- C36 HfZn2 [P63/mmc]: DFT-r2SCAN average on-site force constant of Hf 127 N/m, average on-site force constant of Zn 103 N/m
- monoclinic Sr2RuN3 [C2/c]: DFT-r2SCAN mean Bader effective charge QB of Sr 1.47 e, mean Bader effective charge QB of Ru 1.20 e, mean Bader effective charge QB of N -1.38 e
- rhombohedral Ti5CN4 [R-3m]: DFT-r2SCAN ε′(633 nm) -3.9, ε″(633 nm) 3.3
- tetragonal ordered Sr1.5Ca0.5Mg [P4/mmm], constrained to the Ba3CaMg2 lattice: DFT-r2SCAN basal-plane resistivity due to electron-phonon scattering at 300 K 23.89 μΩ·cm, 300 K lattice-scattering resistivity along c 24.18 μΩ·cm, EPC constant λ 0.286, electronic mean free path ℓ at 300 K 8.277 nm
- orthorhombic Ti6NbPd5 [Immm]: DFT-r2SCAN cell volume per atom 15.8 Å³/atom
- Cs2NiO2 [I4/mmm]: r²SCAN+U+rVV10 Néel temperature 5.0 K, magnetic ordering temperature in the mean-field approximation 11 K, paramagnetic Curie temperature θp -19 K, magnon bandwidth W 4.0 meV, maximum spin-wave velocity 2.6 km/s
- monoclinic HfZrTiNi2Pd2As4 [Pm]: DFT-r2SCAN per-atom electron population of the occupied As(4p) states 3.8, As 4p-band center vs. EF (occupied states) -4.29 eV
- Ta0.89Sc0.11O2.39 glass: r²SCAN+rVV10 (remark: a learned potential made the glass) average Born effective charge of O -2.44 e, average Born effective charge of Sc 3.98 e, average Born effective charge of Ta 6.07 e